Simulation summary

r2SCAN gives TiGe2 [P6222] a volume of the conventional unit cell (9 atoms) of 142.1 Å³.
r2SCAN predicts that BeCa2P4Zn3 [No. 11] has a volume of the conventional unit cell of 365.0 Å³, a number of formula units Z of 2 and a volume per atom of 18.25 Å³.
r2SCAN, at 300 K with vibrations gives perovskite KMgF3 [Pm-3m] a volume of the conventional unit cell of 64.50 Å³ and a number of atoms in the cell of 5.
PBEsol predicts that NbSi2O6 [P-31m] has a volume of the conventional unit cell (9 atoms) of 82.26 Å³.
PET-OMat-S+D3(BJ) (machine-learned potential) gives ordered Al0.25In0.75As0.25Sb0.75 [No. 160] a volume of the conventional unit cell (hexagonal axes) of 762.2 Å³ and a number of atoms in the cell of 24.
optB86b-vdW predicts that β-AuSe has a volume of the conventional unit cell (8 atoms) of 185.3 Å³ and a volume per atom of 23.16 Å³.
rSCAN predicts that rock-salt SeSr [No. 225] has a volume of the conventional unit cell of 246.8 Å³ and a number of atoms in the cell of 8.
r2SCAN+U+rVV10 predicts that Cs2NiMnCl6 [P-3m1] has a volume of the conventional unit cell (Z = 1) of 268.3 Å³.